DFT results

With DFT-r2SCAN, we obtain for rhombohedral Ti3Nb3Sb2 (No. 155) a partial DOS of Ti 3d states at E_F per eV and Ti atom of 1.60, a partial DOS of Nb 4d states at E_F per eV and Nb atom of 1.12, a partial DOS of Sb 5s states at E_F per eV and Sb atom of 0.020 and a partial DOS of Sb 5p states at E_F per eV and Sb atom of 0.15.
Calculations on orthorhombic Sc3VC4 (No. 71) with DFT-r2SCAN yield a partial DOS of Sc 3d states at E_F per eV and Sc atom of 0.27, a partial DOS of V 3d states at E_F per eV and V atom of 0.99 and a partial DOS of C 2p states at E_F per eV and C atom of 0.18.